Computed values

According to r²SCAN, Hg(OH)F (P212121) has a distance to the convex hull of 0.0 meV/atom, a cohesive energy of 2.77 eV/atom, a crystal density of 7.69 g cm⁻³ and a formation energy with SOC of -1.129 eV/atom.
According to AM05, monoclinic As4 Pd1 Pt3 Zr3 (Cm, #8) (remark: doubtful: it includes the strain energy of another functional's geometry) has a ΔE_mix vs. I-42m Zr₃Pt₄As₄ and I-42m Zr₃Pd₄As₄ of -1.528 meV/atom.
According to r²SCAN, orthorhombic Sc1 Se2 Zr1 (Imm2, #44) has a partial DOS of Sc 3d states at EF per eV and Sc atom of 0.59, a partial DOS of Zr 4d states at EF per eV and Zr atom of 0.57 and a partial DOS of Se 4p states at EF per eV and Se atom of 0.036.
At the HSE level, a Hᵢ center in orthorhombic Y₂W₃O₁₂ (remark: further charges may be stable) shows a (+1/-1) CTL above the VBM of 4.48 eV and a (+1/-1) CTL below the CBM of 1.68 eV.
At the HSE level, negative charge carriers (e⁻) in Cs₂NaErF₆ double perovskite shows a maximum power factor per unit relaxation time (PF/τ) at 300 K of 2.8 ×10¹⁰ W/(m K² s), a maximum power factor per unit relaxation time (PF/τ) at 600 K of 7.8 ×10¹⁰ W/(m K² s) and a maximum power factor per unit relaxation time (PF/τ) at 900 K of 14 ×10¹⁰ W/(m K² s).
At the r²SCAN level, tetragonal Ge1 Pd4 Si3 Y2 (P-4m2, #115) shows an average atomic basin volume of yttrium from Bader analysis of 15.4 Å³, an average atomic basin volume of palladium from Bader analysis of 20.2 Å³, an average atomic basin volume of germanium from Bader analysis of 16.4 Å³ and an average atomic basin volume of silicon from Bader analysis of 15.3 Å³.
According to r2SCAN+SOC, monoclinic Hf1 S6 Zr1 (Pm, #6) has an intrinsic σ/τ along the most conductive axis at 900 K of 0.0046 ×10¹⁸ per Ω m s, a σ/τ (no doping, second principal direction, T = 900 K) of 0.0012 ×10¹⁸ per Ω m s and an undoped electrical conductivity normalised by relaxation time τ (third principal axis, 900 K) of 0.00021 ×10¹⁸ per Ω m s.
At the r²SCAN level, Sc3InO (Pm-3m) shows a bulk modulus of 106 GPa.
At the r2SCAN+U level, the (001) surface of SrAg2MnV2O8 (C2/c) (ending in half a plane of SrO2 over V, O, AgO, O, Mn, O, AgO, O, V, SrO2 and V, from the bulk band edges) shows a surface IP of 4.66 eV.
According to SCAN, FeB-type TiSi (Pnma, #62) (shear strain of +2.4% between the [001] and [100] directions) has a density of states N(E) averaged over approximately EF ± 0.2 eV of 0.281 states/eV per atom.
At the r2SCAN+rVV10 with HSE06 band edges level, P on Si's site in orthorhombic SiSe2 (Ibam) shows a no-phonon line energy for electron trapping by the defect in charge state +1 of 1.34 eV, a Franck–Condon relaxation energy on electron trapping by the +1 charge state of 0.39 eV, a mean energy of the phonons coupled to electron capture by a center of charge +1 of 29 meV, a lower limit of the Huang-Rhys parameter for electron capture at q = +1 of 13.6, a classical ΔEb for nonradiative electron capture at charge +1 of 0.57 eV and a PL peak position for radiative electron capture by the +1 charge state of 0.94 eV.
At the r²SCAN level, orthorhombic Cd1 Ga1 N1 O1 (Pca2₁, #29) shows a C44 of 44.6 GPa, a C55 of 55.3 GPa and a C66 of 43.0 GPa.
At the r²SCAN level, trigonal Al1 As2 B2 Sb1 (P3m1, #156) shows a bulk modulus of 96 GPa.
According to r2SCAN+SOC, cubic Co1 Mn1 Nb1 Ru1 (F-43m, #216) has a μ_orb of Mn (spins ∥ a) of 0.011 Bohr magnetons, a μ_orb of Co (spins ∥ a) of 0.044 Bohr magnetons and a μ_orb of Ru (spins ∥ a) of -0.002 Bohr magnetons.
At the r²SCAN level, triclinic Er2 O9 Se3 (P-1, #2) (temperature: 300 K) shows a cubic-to-harmonic force ratio in percent at classical thermal displacements of 16, a percent of heat-carrying phonon scattering due to four-phonon processes of 19 and a coherence contribution to lattice thermal conductivity in percent of 16.
According to r2SCAN+rVV10, In (101) on top of B-terminated VB₂ (0001) has a separation work of 1.75 J/m², a work of adhesion (capped at twice the metal surface energy) of 1.03 J/m², a Young's contact angle of 0 deg and an interface spacing of 2.38 angstrom.
According to rSCAN, D022 NbAl₃ (I4/mmm, #139) has a calculated E_gap of 0.00 eV. Measurements on NbAl3 (phase not stated) find a band gap of 0 eV (metallic, no gap).
According to r2SCAN with HSE06 band edges, a P_C center in tetragonal B24 C1 Mg2 (P-4n2, #118) (at the chemical potential limit most favorable to the defect) has a formation energy with the Fermi level at midgap of 1.26 eV.
According to r2SCAN+rVV10, rhombohedral Mg1 Se1 (R-3m, #166) has a distance to the convex hull of 146 meV/atom, a cohesive energy of 3.59 eV/atom and a crystal density of 2.95 g cm⁻³. As measured, Mg1 Se1 (phase not stated) has a cohesive energy of 662 kJ/mol (heats of formation). As measured, Mg1 Se1 (rock salt, Fm-3m) has a density of 4.21 g/cm³.
According to r2SCAN+rVV10, a SnSe₂/antimonene van der Waals heterostructure (remark: unreliable, as it has next to no gap) has an E_bind of 12.8 meV/Å^2, an interlayer separation of 3.60 angstrom and an interfacial dipole shift of 0.504 eV.
At the r²SCAN level, Cu2BeSnSe4 (I-4) shows a crystal density of 5.50 g cm⁻³, an energy above the convex hull of competing phases of 19 meV/atom and a cohesive energy of 3.60 eV/atom.
According to DD-r2SCANH with spin-orbit coupling, monoclinic Li3 Lu1 O3 (P2₁/m, #11) has a smallest vertical gap relative to the band gap Eg, both from DD-r2SCANH of 0.00 eV.
At the r²SCAN level, the (013) face of orthorhombic F1 La5 N4 (Immm, #71) (top layer half a plane of F, then La) shows a scalar surface stress ½ Tr f (positive if tensile) of -0.6 N/m.
At the DFT-LDA level, monoclinic Ir1 Ni1 Pd3 (Cm, #8) shows a density of states N(E) averaged over approximately EF ± 0.2 eV of 1.739 states/eV per atom and a largest atomic spin magnetic moment of 0.003 Bohr magnetons.